DFT results

- omega-tungsten diboride, point defect Te_{B} (site 2 of 3), substitution level 1/32: SOGGA substitution energy E_sub 10.57 eV
- Cu7Si (Fm-3m), point defect Ge_{Si}, substitution level 1/4: r²SCAN+SOC (remark: doubtful: it includes the strain energy of another functional's geometry) substitution energy E_sub 0.38 eV
- Co2FeSi (Fm-3m), Sn substituting for Si, 1 in 8: PET-OMat-S (machine-learned potential) substitution energy E_sub 1.71 eV
- Mg3Au2Zn (P4/mmm), point defect Hg_{Au}, substitution level 1/16: MS0 (remark: doubtful: it includes the strain energy of another functional's geometry) substitution energy E_sub 0.74 eV
- Cu3BiS4 (Pmn21), Mo substituting for Bi, 1 in 4: r²SCAN+D3(BJ)-ATM (remark: doubtful: it includes the strain energy of another functional's geometry) substitution energy E_sub -1.16 eV
- Ru2Al3 (I4/mmm), point defect Ti_{Ru}, substitution level 1/10: r2SCAN meta-GGA substitution energy E_sub 1.08 eV
- YCu3Ga2 (P6_3/mmc), point defect Si_{Ga}, substitution level 1/12: r2SCAN meta-GGA substitution energy E_sub -0.24 eV
- MgTi5Ni6 (C2/m), point defect Hf_{Ti} (site 2 of 3), substitution level 1/10: PET-OMAD-S (machine-learned potential) substitution energy E_sub 0.08 eV
- BaZrGeO5 (C2/c), point defect Al_{Ge}, substitution level 1/4: r2SCAN meta-GGA substitution energy E_sub -1.14 eV
- V5RuSi2 (P-4m2), point defect Ge_{Si}, substitution level 1/8: PET-OMAD-S (machine-learned potential) substitution energy E_sub 0.62 eV
- Cd3ZnS3Se (Amm2), point defect Hg_{Cd} (next to 2 S and 2 Se), substitution level 1/12: r2SCAN meta-GGA substitution energy E_sub 1.14 eV
- Ag3SiF7 (Cm), Pb substituting for Ag (3-fold site), 1 in 9: HSE06 hybrid DFT (remark: doubtful: it includes the strain energy of another functional's geometry) substitution energy E_sub -0.96 eV
- niobium digermanide (NbGe2) (P3_212), point defect W_{Nb}, substitution level 1/9: HSE06 hybrid DFT (remark: doubtful: it includes the strain energy of another functional's geometry) substitution energy E_sub 1.57 eV
- 2H-YCuO2 (P6_3/mmc), point defect Br_{O}, substitution level 1/16: DFT (PBEsol) substitution energy E_sub 3.85 eV
- Co2ZrSi2 (I4/mmm), point defect Al_{Co}, substitution level 1/10: MACE-MPA-0 (machine-learned potential) substitution energy E_sub 1.04 eV
- Sc2ZrN2 (R-3m), point defect Hf_{Sc}, substitution level 1/14: r²SCAN+SOC substitution energy E_sub 0.41 eV